Simulation summary

At the r2SCAN level, Si: silicon with 3 Ag and 1 H added, structure beca3f shows an energy from the start of -2.06 eV.
According to PBEsol, MgO: MgO with 2 B and 1 N added, and 1 Mg and 1 O removed, in charge state +1, structure a4c6ec has an energy from the start of -0.43 eV.
According to PBEsol, MoSe2: monolayer MoSe2 with 3 H added and 2 Se removed, structure d9eab8 has an energy from the start of -3.24 eV.
According to PBEsol, MoS2: monolayer MoS2 with 1 Mo, 1 N and 2 O added, and 2 S removed, structure db57da has an energy from the start of -0.81 eV.
At the PBEsol level, GaN: GaN with 1 C, 1 Mg and 1 H added, and 2 Ga removed, in charge state +1, structure 8d2c77 shows an energy from the start of -2.20 eV.
According to PBEsol, TiN: the TiN(001) surface with 1 N, 1 O and 2 H added, structure 42b232 has an energy from the start of -2.15 eV.
According to PBEsol, HfO2: monoclinic HfO2 with 4 O added, structure 57fcce has an energy from the start of -0.11 eV.
According to PBEsol, SiC: 4H-SiC with 3 C removed, structure 9da753 has an energy from the start of 0.13 eV.